Ca3(BO3)P (P63/mmc)
functional: r2SCAN
vibrational entropy (50 K): 8.0 J/(mol K)
vibrational entropy (100 K): 41.6 J/(mol K)
vibrational entropy (200 K): 112.8 J/(mol K)
vibrational entropy (298 K): 168.8 J/(mol K)
vibrational entropy (600 K): 285.6 J/(mol K)
vibrational entropy (1000 K): 380.0 J/(mol K)

Mg₄IrPdSi₂ (P6̄m2, hexagonal)
functional: r2SCAN
vibrational entropy (50 K): 13.6 J/(mol K)
vibrational entropy (100 K): 57.6 J/(mol K)
vibrational entropy (200 K): 147.2 J/(mol K)
vibrational entropy (298 K): 214.4 J/(mol K)
vibrational entropy (600 K): 346.4 J/(mol K)
vibrational entropy (1000 K): 446.4 J/(mol K)

Ba3Cr2WO9 (P63/mmc)
functional: r²SCAN+U
vibrational entropy (50 K): 22 J/(mol K)
vibrational entropy (100 K): 86 J/(mol K)
vibrational entropy (200 K): 213 J/(mol K)
vibrational entropy (298 K): 320 J/(mol K)
vibrational entropy (600 K): 549 J/(mol K)
vibrational entropy (1000 K): 732 J/(mol K)

Pb2(CO3)Br2 (P4/mbm)
functional: r2SCAN
vibrational entropy (50 K): 64.0 J/(mol K)
vibrational entropy (100 K): 135.2 J/(mol K)
vibrational entropy (200 K): 227.2 J/(mol K)
vibrational entropy (298 K): 287.2 J/(mol K)
vibrational entropy (600 K): 404.8 J/(mol K)
vibrational entropy (1000 K): 499.2 J/(mol K)

Co₂FeGeO₆ (R3, rhombohedral)
functional: r²SCAN+U
vibrational entropy (50 K): 4 J/(mol K)
vibrational entropy (100 K): 26 J/(mol K)
vibrational entropy (200 K): 90 J/(mol K)
vibrational entropy (298 K): 153 J/(mol K)
vibrational entropy (600 K): 299 J/(mol K)
vibrational entropy (1000 K): 419 J/(mol K)

MgIn₄SnS₈ (R3m, rhombohedral)
functional: r2SCAN
vibrational entropy (50 K): 60 J/(mol K)
vibrational entropy (100 K): 165 J/(mol K)
vibrational entropy (200 K): 343 J/(mol K)
vibrational entropy (298 K): 468 J/(mol K)
vibrational entropy (600 K): 703 J/(mol K)
vibrational entropy (1000 K): 879 J/(mol K)

Gd2S3 (Pnma)
functional: r2SCAN
vibrational entropy (50 K): 17.0 J/(mol K)
vibrational entropy (100 K): 53.5 J/(mol K)
vibrational entropy (200 K): 117.0 J/(mol K)
vibrational entropy (298 K): 162.0 J/(mol K)
vibrational entropy (600 K): 245.5 J/(mol K)
vibrational entropy (1000 K): 308.5 J/(mol K)

Ba₃Sr₂CaTe₆ (C2/m, monoclinic)
functional: r²SCAN+rVV10
vibrational entropy (50 K): 103 J/(mol K)
vibrational entropy (100 K): 254 J/(mol K)
vibrational entropy (200 K): 444 J/(mol K)
vibrational entropy (298 K): 560 J/(mol K)
vibrational entropy (600 K): 768 J/(mol K)
vibrational entropy (1000 K): 920 J/(mol K)